manganese scandium indium selenide MnScInSe₃ (P2₁/m) by HSE06 -> calculated least direct gap 1.84 eV
zinc-blende GaAs (F4̄3m), defect pair of a C-on-As substitution and a Li interstitial defect by HSE06 -> net spin moment (charge 0) 0 μB
Ca2NiO3Br (P4/nmm) by r²SCAN+U+rVV10 -> interband ε2 (0.5 eV) 9.4, interband ε2 (0.75 eV) 12, interband ε2 (1 eV) 4.5, interband ε2 (1.25 eV) 1.9, interband ε2 (1.5 eV) 1.8, interband ε2 (2 eV) 1.2
Cu₂HgGeSe₂Te₂ (Fmm2), (110) slab, film 11.9 angstroms in thickness by PBEsol -> surface energy 0.45 J/m2
lithium iron vanadium selenide LiFeVSe₃ (P2₁/m) by r2SCAN -> net moment 0.00 μB/atom
zirconium nickel silicide ZrNiSi (Pnma), neutral Zr antisite on the Ni site, 24-atom supercell, elemental reference states by PBEsol -> defect formation energy 2.57 eV
barium niobium oxide Ba₄Nb₂O₉ (P6₃/m) by r2SCAN -> mean Bader basin volume (Ba) 25.4 Å³, mean Bader basin volume (Nb) 9.3 Å³, mean Bader basin volume (O) 16.2 Å³
LiCrGe₂O₆ (C2/c), (001) slab, film 10.2 angstroms in thickness by PBEsol+DMFT -> largest lasting moment of a d shell in the paramagnet 2.927 μB, largest instantaneous moment of a d shell 3.051 μB
rubidium lutetium zinc oxide RbLuZnO₃ (Cmcm) by HSE06 -> calculated band gap 4.34 eV
lithium tantalum oxide LiTaO₃ (Cmcm), holes in the valence band by r²SCAN+SOC -> Seebeck coefficient at 300 K (doping 1e+18 per cm³) 671 μV/K, Seebeck coefficient at 300 K (doping 1e+19 per cm³) 473 μV/K, Seebeck coefficient at 300 K (doping 1e+20 per cm³) 277 μV/K, Seebeck coefficient at 300 K (doping 1e+21 per cm³) 109 μV/K
silver scandium tin telluride AgScSnTe₃ (Cmcm) by r²SCAN+rVV10 -> electrons per atom (filled shells, Sn 5p) 1.8, electrons per atom (filled shells, Te 5s) 1.8, band centre from the valence band top (filled shells, Te 5s) -11.30 eV, electrons per atom (filled shells, Te 5p) 4.6, band centre from the valence band top (filled shells, Te 5p) -2.70 eV
Sc-Co-Ga compound Sc₄CoGa₃ (P4/mmm) by r2SCAN -> plasma frequency 3.09 eV, rms Fermi velocity 4.65 ×10⁵ m/s, resistivity times mean free path 26.5 ×10⁻¹⁶ Ω m², lowest plasma frequency 1.03 eV, highest plasma frequency 3.71 eV, resistivity times mean free path along best axis 18.7 ×10⁻¹⁶ Ω m²
CuAu-ordered AgInSe₂ (P4̄m2) by r2SCAN -> net moment 0.00 μB/atom
Mo₃Se₄TeS (Cm) by rVV10 -> volume 22.3 Å³/atom
silver aluminum sulfide (101) with a magnesium fluoride (110) overlayer by r²SCAN+rVV10 -> work of separation 0.496 J/m², shortest distance across 1.78 Å, interface dipole -0.444 eV
palladium rhodium telluride Pd₂RhTe₄ (C2/m) by r2SCAN -> mean Bader charge (Pd) -0.12 e, mean Bader charge (Rh) -0.17 e, mean Bader charge (Te) 0.10 e
CrSiTeO8 (P21/c) by r²SCAN+rVV10 -> density 3.63 g/cm³, energy above competing phases 58 meV/atom, cohesive energy 4.85 eV/atom
GeSe on SnS2 by r²SCAN+rVV10 with HSE06 band edges (remark: unreliable, as it has next to no gap; this method failed a lab check: barrier for holes) -> hole barrier from the lower sheet into the upper -1.936 eV
Zn4Mg3Se3Te4 (R3m) by PET-MAD-S 1.6 (machine-learned potential) -> volume 27.9 Å³/atom
C₆H₈IN₃O₂ (P1̄) by r²SCAN+rVV10 -> electrons per atom (filled shells, C 2p) 2.8, band centre from the valence band top (filled shells, C 2p) -5.04 eV, electrons per atom (filled shells, H 1s) 0.7, band centre from the valence band top (filled shells, H 1s) -5.32 eV, electrons per atom (filled shells, O 2p) 4.4, band centre from the valence band top (filled shells, O 2p) -3.35 eV
Cmcm CaSO4(010) on P42/nmc HfO2(001), fit 3 by r²SCAN+rVV10 with HSE06 band edges -> valence offset (film less substrate) 0.0399 eV, conduction offset (film less substrate) 1.95 eV
aluminum niobium oxide AlNbO₄ (P2₁2₁2), (100) biaxial strain, ε = -0.5% by PBEsol -> longest distance from Al to its first shell of neighbours 1.989 Å, strain normal to the (100) plane 0.533 %
C14H21NO4 (P-1) by r²SCAN+rVV10 -> shear modulus 5.0 GPa, Young's modulus 13.2 GPa, Poisson ratio 0.31, density 1.33 g/cm³, hydrostatic bulk modulus 11.4 GPa, universal anisotropy index 1.9
cesium barium zinc fluoride Cs₂BaZnF₆ (Fm3̄m) by r2SCAN -> volume 19.3 Å³/atom